| compound | space group | theory | result |
|---|---|---|---|
| Cr5SnSe8 | Cm | r²SCAN | mean atoms-in-molecules (AIM) basin volume for Cr 10.9 Å³; mean atoms-in-molecules (AIM) basin volume for Sn 30.2 Å³; mean atoms-in-molecules (AIM) basin volume for Se 27.9 Å³ |
| AlTa4S8 | F-43m | r²SCAN+rVV10 | E_form -1.23 eV per atom |